hexagonal BCo3LaSi (P6/mmm) by r2SCAN -> nearest-neighbour Co–B distance 2.05 Å, nearest-neighbour Co–Si distance 2.36 Å, nearest-neighbour La–Co distance 2.97 Å, nearest-neighbour La–Si distance 3.03 Å
KNaMoO4 (P21/m) by r2SCAN -> nearest-neighbour Mo–O distance 1.76 Å, nearest-neighbour Na–O distance 2.33 Å, nearest-neighbour K–O distance 2.64 Å
CrAu4Zn3 (R-3m) by r2SCAN -> nearest-neighbour Au–Zn distance 2.66 Å, nearest-neighbour Cr–Au distance 2.77 Å
monoclinic MgSe8Zr4 (C2/m) by r2SCAN -> nearest-neighbour Zr–Se distance 2.66 Å, nearest-neighbour Mg–Se distance 2.72 Å